r2SCAN+rVV10 gives trigonal PbCs$_{2}$As$_{2}$S$_{6}$ (space group P$\bar{3}$m1) an enthalpy of formation of -0.67 eV/atom.
r2SCAN with HSE06 band edges predicts that Zn on Se's site in ZnBe2Se3 (space group Cc) (site 4a at 0.1 0.42 0.37) (remark: further charges may be stable) has a N$_{unpaired}$ (q = +2) of 0.00, a N$_{unpaired}$ (q = +1) of 1, a N$_{unpaired}$ (q = 0) of 0.00, a N$_{unpaired}$ (q = -1) of 1 and a N$_{unpaired}$ (q = -2) of 0.00.
r2SCAN+rVV10 gives monoclinic MgSiSe$_{3}$ (space group P2$_{1}$/c) an E$_{hull}$ of 94 meV atom⁻¹, a cohesive energy per atom of 3.76 eV/atom and a density of 3.76 g/cm^3.
r²SCAN predicts that orthorhombic Ga$_{2}$Ru$_{3}$Mn (space group Cmmm) has a bare conduction-electron plasma energy E$_{p}$ of 4.36 eV, a lowest unscreened intraband plasma energy over electric-field directions of 3.22 eV, a first (lowest) plasmon energy of 19.80 eV, a solar absorptance α$_{s}$ (opaque) of 42 %, a daylight transmittance of a 10 nm film of 29 % and a hyperbolic bandwidth of 0.00 eV.